PET-OMAD-S (machine-learned potential) run on tantalum titanium silicide (TaTiSi2) in Cmmm finished: unit-cell volume = 119.8 Å³, number of formula units Z = 2
DFT (r2SCAN) run on titanium molybdenum aluminum carbide (Ti3Mo3Al2C4) in P-3m1 finished: unit-cell volume = 147.7 Å³, number of atoms in the cell = 12
PET-OMat-S (machine-learned potential) run on intermetallic AgIn2Sn2 in I4mm finished: unit-cell volume = 254.6 Å³, number of atoms in the cell = 10, volume per atom = 25.46 Å³
r²SCAN+rVV10 run on tin sulfide (SnS) in R3 finished: unit-cell volume (hexagonal axes) = 2417 Å³, number of formula units Z = 48
DFT-PBEsol run on TiW4 in R-3m finished: unit-cell volume (hexagonal axes) = 233.4 Å³, number of formula units Z = 3
vdW-DF-C09 run on LuScAsTe in R3m finished: unit-cell volume (hexagonal axes, Z = 3) = 282.0 Å³
r²SCAN+rVV10 run on Sr2TmInSe5 in Cmc21 finished: unit-cell volume = 975.2 Å³, number of formula units Z = 4
DFT-PBEsol run on Mg2STe in R3m finished: unit-cell volume (hexagonal axes) = 330.5 Å³, number of formula units Z = 3
BEEF-vdW run on TlGaSeTe in P-6m2 finished: unit-cell volume = 273.8 Å³, number of formula units Z = 2, volume per atom = 34.23 Å³
DFT (r2SCAN) run on lanthanum copper tin sulfide (La3CuSnS7) in P63 finished: unit-cell volume (24 atoms) = 569.0 Å³, volume per atom = 23.71 Å³
MACE-MPA-0 (machine-learned potential) run on GaAlPSb in R3m finished: unit-cell volume (hexagonal axes) = 302.4 Å³, number of formula units Z = 3
DFT (r2SCAN) run on potassium chromium molybdenum fluoride (KCrMoF6) in I-4m2 finished: unit-cell volume = 283.9 Å³, number of formula units Z = 2